compound & symmetry & method & result \\
\hline
LaPtAuAl2 & P4/nmm & r²SCAN & shear modulus of elasticity 31.8 GPa; Young's modulus E 87.2 GPa; Poisson's ratio 0.37; D$_{calc}$ 9.62 g/cc; modulus of hydrostatic compression 114 GPa; A^U 1.2 \\
SrGeTeO6 & P312 & PBEsol & shear modulus of elasticity 53 GPa; Young's modulus E 136 GPa \\
LaRh2Al10 & Cmcm & r²SCAN & shear modulus of elasticity 76.1 GPa; Young's modulus E 188 GPa; Poisson's ratio 0.23; D$_{calc}$ 4.76 g/cc; modulus of hydrostatic compression 117 GPa; A^U 0.03 \\
ordered Hf$_{0.8}$Zr$_{0.2}$ & R$\bar{3}$m & r²SCAN & shear modulus of elasticity 44.8 GPa; Young's modulus E 117 GPa; Poisson's ratio 0.31; D$_{calc}$ 11.8 g/cc; modulus of hydrostatic compression 101 GPa; A^U 1.1 \\